{"compound": "gamma-GaSe", "space_group": "R3m", "method": "DFT-LDA", "cell volume V (hexagonal axes, Z = 6) [Å³]": 281.4}
{"compound": "CuAu-I Al₀.₅Ga₀.₅As", "method": "PBEsol+D3", "cell volume V (4 atoms) [Å³]": 90.52, "volume per atom [Å³]": 22.63}
{"compound": "Zr₂Se", "space_group": "P3̄m1, #164", "method": "DFT (PBEsol)", "cell volume V [Å³]": 63.75, "number of formula units Z": 1}
{"compound": "Sr3Ga2O6", "space_group": "P21", "method": "r2SCAN+rVV10", "cell volume V (Z = 2) [Å³]": 349.8}
{"compound": "YCrB₄", "space_group": "Cmmm, #65", "method": "r2SCAN meta-GGA", "cell volume V [Å³]": 233.4, "number of formula units Z": 4}
{"compound": "TaWO4", "space_group": "Cmmm", "method": "r2SCAN meta-GGA", "cell volume V [Å³]": 137.3, "number of formula units Z": 2}
{"compound": "Cs2CdBr2Cl2", "space_group": "I4/mmm", "method": "r2SCAN+rVV10", "cell volume V [Å³]": 487.2, "number of formula units Z": 2, "volume per atom [Å³]": 34.80}
{"compound": "MnFeNb₄O₁₂", "space_group": "P2₁2₁2, #18", "method": "r2SCAN+U", "cell volume V [Å³]": 420.5, "number of formula units Z": 2}